First-principles data

* cubic lutetium(III) oxide, Ce$_{\mathrm{Lu}}$, site at 0 0 0, multiplicity 8, Wyckoff letter a: r2SCAN with HSE06 band edges (+/0) CTL above the VBM 3.31 eV, donor ionization energy (+/0) 2.05 eV, acceptor ionization energy (0/−) 5.31 eV, (0/−) CTL below the CBM 0.04 eV
* KS$_{2}$Tb (R$\bar{3}$m), Ba$_{\mathrm{K}}$: r2SCAN+rVV10 with HSE06 band edges (remark: 4f levels left out) (+/0) CTL above the VBM 3.13 eV, donor ionization energy (+/0) 0.06 eV
* Cu$_{2}$MgSe$_{3}$SiTe (Cm), Vac$_{\mathrm{Si}}$: HSE06 (2+/+) CTL above the VBM 0.54 eV, (2+/+) CTL below the CBM 1.24 eV, (−/2−) CTL above the VBM 0.92 eV, (−/2−) CTL below the CBM 0.86 eV, (2−/3−) CTL above the VBM 1.51 eV, (2−/3−) CTL below the CBM 0.27 eV
* N$_{6}$Sr$_{5}$Ti$_{2}$ (C2/c), Ti$_{\mathrm{i}}$: r2SCAN with HSE06 band edges (remark: further charges may be stable) (4+/3+) CTL above the VBM 1.59 eV, (4+/3+) CTL below the CBM 1.00 eV, (3+/2+) CTL above the VBM 1.78 eV, (3+/2+) CTL below the CBM 0.81 eV, (2+/+) CTL above the VBM 2.20 eV
* O$_{66.67}$Si$_{33.33}$ glass, Au$_{\mathrm{i}}$, site average: r2SCAN (remark: the same calculation in HSE06 failed its lab check; a learned potential made the glass) (2+/+) CTL above the VBM -0.76 eV, (+/0) CTL above the VBM 2.92 eV, acceptor ionization energy (0/−) 3.87 eV, (+/−) CTL above the VBM 3.40 eV
* BiLuO$_{3}$ (Pnma), Pb$_{\mathrm{Bi}}$: r2SCAN with HSE06 band edges (+/0) CTL above the VBM 0.85 eV, donor ionization energy (+/0) 3.10 eV, acceptor ionization energy (0/−) 0.95 eV, (0/−) CTL below the CBM 3.01 eV
* cubic Y2O3 (Ia-3), interstitial C: HSE06 (4+/2+) CTL above the VBM 2.43 eV, (4+/2+) CTL below the CBM 3.22 eV, (2+/+) CTL above the VBM 3.18 eV, (2+/+) CTL below the CBM 2.47 eV, (+/0) CTL above the VBM 3.70 eV, donor ionization energy (+/0) 1.96 eV
* zinc diazide (P2$_{1}$/c), O$_{\mathrm{N}}$, at (0.16, 0.54, 0.67) on a 4e lattice site: HSE06 (+/−) CTL above the VBM 1.94 eV, (+/−) CTL below the CBM 2.97 eV